Calculated properties

We ran PBEsol on the barium lead ruthenium oxide Ba2PbRu3O9 in R-3m and found that its volume is 13 Å^3/atom.
We ran r2SCAN on CaSc2Rh3 in P4/mmm and found that its density of states at the Fermi level is 0.32 per eV per atom.
We ran r2SCAN+rVV10 on a-Se0.79Ge0.21 (remark: a learned potential made the glass; its conductivities tend to be high) and found that its minimum thermal conductivity at 300 K (Cahill-Pohl model) is 0.24 W/m·K, its Cahill-Pohl minimum thermal conductivity at high temperature is 0.24 W/m·K, its longitudinal acoustic (LA) sound velocity v_LA is 2.06 km/s and its shear-wave velocity V_S is 1.13 km/s.
When the barium tin nitride BaSn2N2 in R-3m is calculated with SevenNet-l3i5+D3(BJ) (machine-learned potential), the lowest zone-centre optic mode frequency (negative when imaginary) is 47.78 cm⁻¹.